## MgAg (100)/InAs (110) interface
r2SCAN+rVV10 results
remark: this method failed a lab check: work of separation
work of separation: 1.16 J/m²

## AgYTe2 (001)/LaNbO4 (110) interface
r2SCAN+rVV10 results
work of separation: 0.539 J/m²
shortest distance across: 2.14 Å
interface dipole: 1.08 eV

## Cr (110) on top of BaF2 (110) (fluorite type)
r2SCAN+rVV10 results
remark: this method failed a lab check: a work of adhesion's change between two substrates
work of separation: 0.600 J/m²
work of adhesion (at most twice the metal's surface energy): 0.597 J/m²
contact angle: 144 degrees

## Ag2O (110)/cubic GeTe (110) interface, coincidence cell 2
r2SCAN+rVV10 results
work of separation: 1.06 J/m²
shortest distance across: 1.73 Å
interface dipole: 0.130 eV

## P63/mmc Ti3Al(10-10) on Pnma Co2Si(001)
r2SCAN+rVV10 results
work of separation: 4.37 J/m²
shortest distance across: 2.31 Å
contact potential: -0.62 eV

## YP (100)/La2O2Se (01-11) interface
r2SCAN+rVV10 results
remark: this method failed a lab check: work of separation
work of separation: 1.26 J/m²

## Fm-3m LaH2(111) on Fm-3m YSe(100)
r2SCAN+rVV10 results
work of separation: 0.98 J/m²
shortest distance across: 2.13 Å
contact potential: -0.14 eV

## Mo (110)/Bi2O2Se (112) interface
r2SCAN+rVV10 results
remark: this method failed a lab check: work of separation
work of separation: 2.26 J/m²

## TaAs (103)/Mg (10-10) interface
r2SCAN+rVV10 results
work of separation: 1.49 J/m²
shortest distance across: 2.51 Å
contact potential: 1.24 eV

## Pt3Sn (111) on top of Ta-terminated TaN (10−11) (tungsten carbide structure)
r2SCAN+rVV10 results
remark: this method failed its lab check
work of separation: 4.52 J/m²
work of adhesion (at most twice the metal's surface energy): 3.42 J/m²
contact angle: 0 degrees

## KErTe2 (0001)/RbTmO2 (0001) interface, coincidence cell 4
r2SCAN+rVV10 results
work of separation: 1.05 J/m²
shortest distance across: 2.52 Å
interface dipole: 1.13 eV

## CaZrO3 (100)/CuGaSe2 (110) interface
r2SCAN+rVV10 results
work of separation: 1.11 J/m²
shortest distance across: 1.86 Å
interface dipole: -1.15 eV